Simulation summary

ZrTi2Rh in P4/mmm | r²SCAN | shear modulus 44.4 GPa | Young's modulus 120 GPa | Poisson ratio 0.35 | density 6.99 g/cm³ | hydrostatic bulk modulus 134 GPa | universal anisotropy index 1.8
Ba24I29LiSb6 in P1 | HSEsol | volume 49.3 Å³/atom
Ba2IrNZn in P4/mmm | GGA-PBEsol | density of states within about 0.2 eV of the Fermi level 0.458 states/eV per atom | shear modulus (Hill average) 31.00 GPa | Young's modulus (Hill average) 80.46 GPa | elastic constant C11 100.9 GPa | elastic constant C12 18.40 GPa | elastic constant C13 31.11 GPa
Ta6Te3S in Amm2, -3% uniaxial strain along [010] | vdW-DF | density of states within about 0.2 eV of the Fermi level 0.583 states/eV per atom
CdK2S4Sn in I-42m, +1.5% biaxial strain parallel to (110) | SCAN0 | theoretical band gap 4.10 eV; vs expt.: unstrained CdK2S4Sn (monoclinic): band gap = 2.2 eV
Cu2Ga2Te3S in C2 | r²SCAN and r²SCAN+rVV10 | electronic permittivity 10.7 | ionic permittivity 2.18 | refractive index 3.27 | birefringence 0.063 | reflectance below the gap 0.282 | electronic polarisability 35.8 Å³ per formula unit
FeV in I4/mcm | r²SCAN | largest atomic moment 2.30 μB | magnetisation 0.00 T | size of the spin polarisation at Fermi level 0.00 % | lead of parallel spins over the best other order -10 meV per magnetic atom; vs expt.: FeV (CuZn type, Pm-3m): saturation moment per atom = 0.49 μB (0 K, ordered state); FeV (Pm-3m): ordered moment = 0.91 μB (for Fe, ordered alloy, average Fe moment)
Na2LiBiMg2O6 in C2/m | r²SCAN | mean electron mass 0.55 m_e
O8P2SrZr in C2/m | GGA-PBEsol | volume 13.9 Å³/atom
SbSe4Sn in C2/m | r²SCAN+rVV10 | states at the Fermi level per eV per atom of its element (Sn 5s) 0.041 | states at the Fermi level per eV per atom of its element (Sn 5p) 0.023 | states at the Fermi level per eV per atom of its element (Sb 5s) 0.39 | states at the Fermi level per eV per atom of its element (Sb 5p) 0.029 | states at the Fermi level per eV per atom of its element (Se 4p) 0.35
Na6O5Sn in I4mm | r²SCAN | volume 13.1 Å³/atom
Sr6SeS5 in C2/m, holes | HSE06 + spin-orbit coupling | highest power factor over relaxation time (300 K) 7.9 ×10¹⁰ W/(m K² s) | highest power factor over relaxation time (600 K) 25 ×10¹⁰ W/(m K² s) | highest power factor over relaxation time (900 K) 40 ×10¹⁰ W/(m K² s)
KSe2Tl in I4/mcm | r²SCAN | elastic constant C44 9.36 GPa | Poisson's ratio (Hill average) 0.256 | longitudinal speed of sound in a polycrystal 2.647 km/s | transverse speed of sound in a polycrystal 1.516 km/s | elastic Debye temperature 162.2 K
C2Cs2O6Pd in C2/m | r²SCAN | energy above hull 4 meV/atom | cohesive energy 4.97 eV/atom | density 4.19 g/cm³
Sc4AlGe7 in I-4m2 | r²SCAN | interband ε2 (0.5 eV) 106 | interband ε2 (0.75 eV) 65 | interband ε2 (1 eV) 39 | interband ε2 (1.25 eV) 26 | interband ε2 (1.5 eV) 23 | interband ε2 (2 eV) 20
ordered MnSe1.5S0.5 in Pm, at T = 300 K | r²SCAN+rVV10 (remark: metallic, and in good metals electrons carry most of the heat; the lattice part leaves out scattering by electrons, so may be too high) | lattice thermal conductivity 15 W/(m K) | isotopically pure lattice thermal conductivity 16 W/(m K) | lattice thermal conductivity in 100 nm grains 9.5 W/(m K) | lattice thermal diffusivity 8.1 mm²/s | isochoric heat capacity 1.90 MJ/(m³ K) | heat capacity weighted anharmonic linewidth percent of frequency 0.51
P2Zr(001) surface in Pnma, top layer P, then P | r²SCAN | work function 5.57 eV
Al3Nb2(100) surface in C2/m, film 3.5 angstroms in thickness | PBEsol+DMFT | largest lasting moment of a d shell in the paramagnet 0.157 μB | largest instantaneous moment of a d shell 1.790 μB | mass enhancement of the quasiparticles 1.125
C10Cl8 in P2_1/c, V(C), reduced coordinates (0.34, 0.06, 0.3), position 4e | r²SCAN+rVV10 with HSE06 band edges | zero phonon line (electron capture at charge 0) 1.64 eV | relaxation energy (electron capture at charge 0) 0.42 eV | mean phonon energy (electron capture at charge 0) 56 meV | classical barrier to nonradiative capture (electron capture at charge 0) 0.89 eV | emission peak if radiative (electron capture at charge 0) 1.22 eV | emission width at 300 K (electron capture at charge 0) 0.40 eV
AgBaLaSSe2 in Cmcm, Mg(La), at the allowed chemical potentials that minimize its formation energy | r²SCAN+rVV10 with HSE06 band edges (remark: further charges may be stable) | formation energy with Fermi level at valence band top (charge 0) 1.45 eV | formation energy with Fermi level at valence band top (charge -1) 1.81 eV
Bi4Cu3O12Sr in Im-3 | HSE | sizes of the largest moments within atomic spheres (Cu) 0.69 μB
InSb2Te in P4/mmm | r²SCAN+rVV10 | permittivity at 633 nm (ε1) -17 | permittivity at 633 nm (ε2) 23
Rb3YF7 in Cm | r²SCAN | electron density of states mass 3.8 m_e | effective density of conduction states at 300 K 1.8e+20 per cm³ | hole mass 19 m_e | hole density of states mass 15 m_e | effective density of valence states at 300 K 1.5e+21 per cm³ | distance to the next valence band of its spin 0.11 eV
TiZr2 in P6/mmm | RPA@PBEsol (remark: doubtful: it includes the strain energy of another functional's geometry) | energy of formation 0.05 eV/atom